First-principles data

When PtGaSnIrS2 (space group P21, No. 4) is calculated with HSE06 hybrid DFT, the net magnetic moment per formula unit is 0.00 μB.

When cadmium zinc chloride (CdZnCl4) (space group P-42m, No. 111) is calculated with HSE06+D3, the magnetic moment is 0.00 μB/formula unit.

We ran GGA-PBEsol on Y4TiAl5 (space group P4/mmm) (remark: another spin order may be lower) and found that its magnetic moment is 0.70 μB per formula unit.

When calcium cadmium oxide (Ca3CdO4) (space group Pmmn, No. 59) is calculated with HSE06 hybrid DFT, the magnetic moment is 0.00 μB/formula unit.

We ran HSE06 hybrid DFT on manganese rhodium cobalt silicide (MnRhCoSi) (space group F-43m, No. 216) and found that its magnetic moment per formula unit is 5.05 μB.

We ran r2SCAN+rVV10 on Tl2SnTeS2 (space group Cmcm, No. 63) and found that its total spin moment is 0.00 μB per formula unit.

We ran r2SCAN meta-GGA on strontium ruthenium oxide (SrRuO4) (space group I41/amd, No. 141) and found that its magnetic moment is 0.00 μB/formula unit.

When strontium cobalt niobium nitride (SrCo2NbN3) (space group Cmcm, No. 63) is calculated with r2SCAN meta-GGA (remark: the magnetic order is undecided), the net magnetic moment is 4.26 μB per formula unit.

We ran DFT-LDA on bismuth gallium telluride (Bi2Ga2Te5) (space group P-3m1, No. 164) and found that its magnetic moment per formula unit is 0.00 μB.

When Ba3NiN2O (space group P4/mmm, No. 123) is calculated with LDA+U (remark: other calculations of this phase find no net moment), the net moment is 2.00 μB per formula unit.

We ran r2SCAN meta-GGA on intermetallic Pd5Au7 (space group C2/m, No. 12) and found that its magnetic moment is 0.00 μB per formula unit.

We ran rev-vdW-DF2 on manganese nickel selenide (MnNiSe2) (space group R3m, No. 160) and found that its total magnetic moment is 3.22 μB/formula unit.

When KLi2Ba4Fe2H15 (space group P-3m1) is calculated with r2SCAN meta-GGA, the net moment per formula unit is 0.00 μB.

When Co2OSeI2 (space group P4mm, No. 99) is calculated with GGA-PBE (remark: another spin order may be lower), the total spin moment is 1.79 μB/formula unit.

We ran r2SCAN meta-GGA on samarium gold silicide (SmAu2Si2) (space group I4/mmm, No. 139) (remark: other calculations of this phase find no net moment) and found that its total spin moment is 5.68 μB/formula unit.

When uranium arsenide (UAs) (space group Pm-3m, No. 221) is calculated with HSE03, the net magnetic moment per formula unit is 2.93 μB.